Simulation summary

Q: What does r2SCAN+U give for NiP2O6 (space group C2/c)?
A: The 44 component of the elastic stiffness tensor in Voigt notation is 60.6 GPa, the 55 component of the elastic stiffness tensor in Voigt notation is 56.0 GPa, the 66 component of the elastic stiffness tensor in Voigt notation is 66.2 GPa, the 15 component of the elastic stiffness tensor in Voigt notation is 6.4 GPa, the 25 component of the elastic stiffness tensor in Voigt notation is -7.6 GPa and the 35 component of the elastic stiffness tensor in Voigt notation is -25.5 GPa.

Task: estimate the r2SCAN+rVV10 result for SbTe2Se6(20-1) surface (space group C2/m) (3 Se termination above SbTe2).
Answer: displacement of surface selenium atoms away from the middle of the slab 0.00 Å

Task: estimate the derived from r2SCAN and from the RPA on formation and cohesion (on r2SCAN's orbitals) result for Sc2GeSe (space group R-3m).
Answer: RPA formation energy minus that of the density functional 0.064 eV/atom

Task: estimate the DFT-r2SCAN result for intermetallic CaSc2Ga9 (space group P4/mmm).
Answer: bare plasma frequency ω_pl 6.13 eV, Fermi-surface rms average of v_F 7.95 ×10⁵ m/s, product of resistivity and mean free path 11.3 ×10⁻¹⁶ Ω m², lowest plasma frequency ω_p 6.11 eV, largest principal plasma frequency 6.18 eV and resistivity scaling figure of merit ρλ for the best axis 11.3 ×10⁻¹⁶ Ω m²

Q: What does DFT-r2SCAN give for NaLiO2 (sodium lithium oxide) (space group P6_3/mmc)?
A: The effective mass of holes in the a–b plane is 3.5 m_e and the m_h* along c is 5.0 m_e.

Task: estimate the r2SCAN+rVV10 result for BaSnP2Se8 (space group P-3).
Answer: compression modulus 34 GPa

Q: What does optB88-vdW give for Ca2IrCuN2 (calcium iridium copper nitride) (space group Pmmm)?
A: The softest optical mode frequency at q = 0 (negative if unstable) is 55.22 cm^-1.

Task: estimate the r2SCAN+rVV10 result for GaC5NH5I3 (space group P-1).
Answer: calculated smallest direct gap 3.10 eV and bandgap calculated with spin–orbit coupling (SOC) 2.92 eV

Task: estimate the r2SCAN+DMFT at 600 K with a fixed double counting and no 4f levels on trivalent Ce result for Ce2Mn3Cu9As7 (cerium manganese copper arsenide) (space group P-6).
Answer: relative DMFT spectral weight of the magnetic ions at the poorer gap edge (taken as 0 for no gap or a gap set by a wide band) 0.00 % and average long-lived magnetic moment of the Mn atoms from DMFT 3.90 μB

Q: What does r2SCAN+rVV10 give for Rb2Pb3Cl8 (space group C2/m)?
A: The Cl 3p-band center vs. VBM (occupied states) is -1.58 eV.

Q: What does DFT-r2SCAN give for intermetallic Sr2RhIr3Ga4 (space group P-4m2)?
A: The N(E_F) with SOC is 0.36 per eV per atom.

Q: What does DFT-r2SCAN give for RbK2TbV2O8(01-11) surface (space group P-3m1) (half a plane of Rb termination above KO) (remark: 4f levels left out)?
A: The scalar surface stress ½ Tr f (positive if tensile) is 0.7 N/m.

Q: What does r2SCAN+rVV10 give for Fm-3m SrF2(111) on R-3m Ba2NF(01-12), fit 2?
A: The work of interfacial separation is 0.249 J/m2, the shortest interatomic distance across the interface is 2.97 Å and the interfacial dipole is -0.380 eV.

Q: What does DFT-r2SCAN give for Ca2Au2In3Ga (space group Cm) (remark: metallic, and in good metals electrons carry most of the heat)?
A: The B/G ratio is 1.80, the longitudinal sound velocity is 3.74 km/s, the v_t is 2.11 km/s, the average speed of sound is 2.35 km/s, the θ_D is 247 K and the lower limit of lattice thermal conductivity is 0.55 W m⁻¹ K⁻¹.

Q: What does DFT-r2SCAN give for YAuSi2 (yttrium gold silicide) (space group Cmcm)?
A: The unscreened plasma energy of the conduction electrons is 4.43 eV, the minimum principal-axis bare plasma energy ħω_p,min is 4.07 eV, the lowest plasmon frequency is 15.03 eV, the solar absorptance at zero transmittance is 41 %, the luminous transmittance T_lum for a 10 nm thin film is 21 % and the width of the photon-energy range with hyperbolic dispersion is 0.00 eV.

Q: What does DFT-r2SCAN give for Ba4ZrO6 (barium zirconium oxide) (space group R-3c)?
A: The per-atom electron population of the occupied Ba(5p) states is 5.9, the Ba 5p-band center vs. VBM (occupied states) is -10.92 eV, the per-atom electron population of the occupied Zr(4d) states is 1.9, the Zr 4d-band center vs. VBM (occupied states) is -2.22 eV, the per-atom electron population of the occupied O(2p) states is 5.3 and the O 2p-band center vs. VBM (occupied states) is -1.26 eV.

Q: What does PBEsol+U+D4 give for CdInNO (space group Pmc2_1) (using the ZnInNO cell parameters) (remark: without LO-TO splitting)?
A: The highest-frequency Γ mode without LO–TO splitting is 680 cm^-1.

Q: What does r2SCAN+rVV10 give for Hg3Se2S (space group Cc)?
A: The average Hg Bader charge is 0.48 e, the average Se Bader charge is -0.43 e and the average S Bader charge is -0.58 e.

Task: estimate the DFT-r2SCAN result for MgNiGe2 (magnesium nickel germanide) (space group P4/nmm).
Answer: wavelength of the reflectance dip 650 nm and reflectivity at the dip 52 %

Task: estimate the r2SCAN+rVV10 shifted to the HSE06 gap result for K6Te2Se (space group Immm).
Answer: RI at 589 nm (along a) 1.96, b-axis refractive index at 589 nm 1.97 and c-axis refractive index at 589 nm 1.97

Task: estimate the r2SCAN+U result for bismuth ferrite (space group R-3).
Answer: average Bi Bader charge 1.78 e, average Fe Bader charge 1.96 e and average O Bader charge -1.25 e

Q: What does DFT-r2SCAN give for Ca10V6O25 (calcium vanadium oxide) (space group P-6)?
A: The average volume of calcium atoms by Bader partitioning is 12.6 Å³, the average volume of vanadium atoms by Bader partitioning is 7.4 Å³ and the average volume of oxygen atoms by Bader partitioning is 16.4 Å³.

Q: What does HSEsol give for a rhodium-for-lead substitution (RhPb) in tetragonal lead titanate (space group P4mm) (1 of 8 replaced) (remark: doubtful)?
A: The calculated widest DOS gap near the Fermi level E_F is 2.081 eV.

Task: estimate the DFT-HSE06 result for FrN4 (space group P6/mmm).
Answer: calculated band gap in one spin channel 7.92 eV